First-principles data

N2 Sr6 Te3 (space group R-3c) (300 K) was studied in r2SCAN+rVV10, where its a-axis lattice thermal conductivity of a single 100 nm grain equals 1.1 W/(m·K), its κL along b in a single 100 nm grain equals 1.1 W/(m·K) and its c-axis lattice thermal conductivity of a single 100 nm grain equals 1.7 W/(m·K). Al4 La1 Zn2 (space group Cmmm) was studied in r2SCAN meta-GGA, where its shear modulus of elasticity equals 40.2 GPa, its elastic modulus equals 103 GPa, its Poisson's ratio ν equals 0.29, its density equals 4.77 g/cm3, its bulk modulus of elasticity equals 80.1 GPa and its universal anisotropy equals 0.91. Within r2SCAN meta-GGA, In1 Na4 S8 Sc3 (space group R-3m) is found to have a hole effective mass in the ab plane of 0.70 m_e and a mh* (∥ c) of 6.5 m_e. Mg5Au6In (space group Immm) was studied in r2SCAN meta-GGA, where its unscreened Drude plasma frequency ħω_p equals 7.36 eV, its lowest bare plasma energy over all polarisations equals 6.88 eV, its position of the lowest plasmon resonance equals 14.04 eV, its −ε1/ε2 at 633 nm equals 1.9, its solar absorptance αs (opaque) equals 16 % and its daylight transmission at 10 nm thickness equals 21 %. Within r2SCAN meta-GGA, Ag1 Hf1 Zr2 (space group P4/mmm) (remark: metallic, and in good metals electrons carry most of the heat) is found to have an electronic thermal conductivity from the Wiedemann–Franz law at 300 K of 19 W/(m·K), a K/G of 2.12, a longitudinal wave velocity of 4.35 km/s, a sound velocity vT (shear mode) of 2.34 km/s, a Debye sound velocity vD of 2.62 km/s, a Debye temperature TD of 281 K and a lower limit of lattice thermal conductivity of 0.65 W/(m·K). Within r2SCAN meta-GGA, Al1 Pd4 Sc3 (space group I4/mmm) is found to have a hyperbolic bandwidth of 0.00 eV and a mean imaginary part of the interband dielectric function from 800 to 2500 nm of 31. Cu1 Pd2 Y3 (space group P4/mmm) was studied in DFT (PBEsol), where its bulk resistivity at room temperature equals 19.5 micro-ohm cm. Al1 H2 O10 P3 (space group P21/c) was studied in r2SCAN meta-GGA, where its elastic constant C46 equals -7.3 GPa. trigonal SrMg2As2(0001) with a face-centered cubic platinum(111) overlayer was studied in r2SCAN+rVV10, where its shortest interatomic distance across the interface equals 2.51 Å and its interface dipole (ID) equals 2.46 eV. Within r2SCAN+U+rVV10, Fe1 I4 Mn1 (space group P-42c) is found to have an energy above the ground-state hull of 54 meV/atom, a density of 4.51 g/cm3 and a formation energy with SOC of -0.568 eV/atom. ordered CdTe0.25Se0.75 (space group Pmm2) was studied in r2SCAN+rVV10 and r2SCAN, where its piezoelectric stress coefficient e33 maximized over crystal orientation equals 0.21 C/m², its maximum d33 over all directions equals 5.0 pC/N, its largest shear piezoelectric strain coefficient equals 8.7 pC/N, its magnitude of the hydrostatic piezoelectric strain constant equals 0.1 pC/N, its maximum longitudinal g coefficient equals 54.0 mV m/N and its square of the maximum thickness-mode electromechanical coupling factor equals 0.6 %. Within r2SCAN meta-GGA, Co3 Cr1 Ni2 (space group C2/m) is found to have an average QTAIM atomic volume of Cr of 9.8 Å3, an average QTAIM atomic volume of Co of 11.2 Å3 and an average QTAIM atomic volume of Ni of 11.4 Å3. Na2 Pd2 Se4 U1 (space group C2/m) was studied in r2SCAN meta-GGA, where its formation energy from the elements equals -1.06 eV/atom. BiAlOsO6 (space group P312) was studied in r2SCAN meta-GGA, where its ħω_p equals 1.18 eV, its RMS Fermi velocity equals 1.83 ×10⁵ m/s, its λ × ρ0 equals 68.3 ×10⁻¹⁶ Ω m², its smallest intraband plasma frequency equals 0.99 eV, its highest plasma frequency ωp in any direction equals 1.48 eV and its ρλ product along the best axis equals 46.5 ×10⁻¹⁶ Ω m². Si_P in Ge1 P2 (space group Pbam) (4h site at (0.11, 0.61, 0.5), under the most favorable growth conditions for the defect) was studied in r2SCAN+rVV10 with HSE06 band edges, where its formation energy at the VBM for charge state +1 equals 1.67 eV, its formation energy at the VBM for charge state 0 equals 1.36 eV and its formation energy at the VBM for charge state -1 equals 2.14 eV. BaNbVO6 (space group P3) was studied in r2SCAN meta-GGA (remark: signs depend on the cell's orientation), where its r51 equals 4.56 pm/V, its r11 equals -3.02 pm/V, its r22 equals 2.18 pm/V, its r13 equals 1.49 pm/V, its r41 equals 0.32 pm/V and its r33 equals 0.23 pm/V. Within HSE06 hybrid DFT, Co2 Fe1 O6 Sn1 (space group R3) is found to have a largest sphere-integrated Fe moment magnitude of 4.02 μB and a largest sphere-integrated Co moment magnitude of 2.56 μB. Within DFT (PBEsol), Ba1 Nb1 O7 Sr1 Ta1 (space group P1) (remark: doubtful: it relaxed to a cell whose proportions differ from the given one's by over 8%) is found to have a static εr of 11.7. Within r2SCAN meta-GGA, Cd1 Hg2 (space group I4/mmm) is found to have a total DOS at the Fermi energy calculated with SOC of 0.27 per eV per atom. Within r2SCAN meta-GGA, YPt2Zn9 (space group I41/amd) is found to have a resistivity–mean free path product along the worst axis of 23.5 ×10⁻¹⁶ Ω m². Within r2SCAN with HSE06 band edges, Zn_Sc in Sc2 Se3 (space group C2/m) (Wyckoff position 4g (0, 0.33, 0), chemical potential limit giving the lowest defect formation energy) is found to have a formation energy at the VBM for charge state +1 of 1.81 eV, a formation energy at the VBM for charge state 0 of 1.55 eV and a formation energy at the VBM for charge state -1 of 1.56 eV. Within DD-RSH-CAM, V_P in chalcopyrite MgSiP2 (space group I-42d) is found to have a (0/-1) charge transition level above the VBM of 1.65 eV and a (0/-1) charge transition level below the CBM of 0.53 eV. Within HSE06 hybrid DFT, Co1 Cu3 F12 K2 (space group P-1) is found to have a calculated Eg of 1.31 eV. hexagonal tungsten disulfide (0001) with a cubic SiC2N4(111) overlayer was studied in r2SCAN+rVV10, where its shortest interatomic distance across the interface equals 2.36 Å. Electrons in Sr4Al6O12Te (space group I-43m) was studied in HSE06 + SOC, where its 600 K Seebeck coefficient when doped to 1e+18 carriers per cubic centimeter equals -459 uV/K, its 600 K Seebeck coefficient when doped to 1e+19 carriers per cubic centimeter equals -265 uV/K and its 600 K Seebeck coefficient when doped to 1e+20 carriers per cubic centimeter equals -101 uV/K. C1 F7 Ti1 (space group P21) was studied in r2SCAN+U+rVV10, where its formation energy from the elements equals -2.80 eV/atom. Within r2SCAN+rVV10, Mg1 Sn2 Te4 (space group C2/m) is found to have an average Mg Bader charge of 1.62 e, an average Sn Bader charge of 0.68 e and an average Te Bader charge of -0.75 e. Al1 As1 Se1 Zn1 (space group R3m) (temperature: 300, grain: 20) was studied in Boltzmann equation in PET-MAD, on a structure that the potential relaxed and DFT didn't, where its average lattice thermal conductivity at 300 K for a grain size of 20 nm (BTE, machine-learning potential) equals 4.32 W/(m·K). Bi1 Zn1 (space group P63/mmc) was studied in r2SCAN+rVV10, where its imaginary part of the interband dielectric function at 0.5 eV equals 82, its imaginary part of the interband dielectric function at 0.75 eV equals 25, its imaginary part of the interband dielectric function at 1 eV equals 14, its imaginary part of the interband dielectric function at 1.25 eV equals 24, its imaginary part of the interband dielectric function at 1.5 eV equals 28 and its imaginary part of the interband dielectric function at 2 eV equals 20. Within r2SCAN meta-GGA, Ga2 O4 Zn1 (space group Cmcm) (keeping the ZnAl2O4 lattice) is found to have a calculated lowest direct band-gap energy E_dir of 3.533 eV. AlGe2N3 (space group Pmn21) was studied in r2SCAN+rVV10, where its density equals 4.68 g/cm3, its energy relative to competing phases equals 125 meV/atom and its cohesive energy equals 4.94 eV/atom. Within mBEEF, Ba1 O12 Sc2 Te4 (space group P-1) (-1.2% axial strain in the [100] direction) is found to have a calculated lowest direct band-gap energy E_dir of 4.070 eV.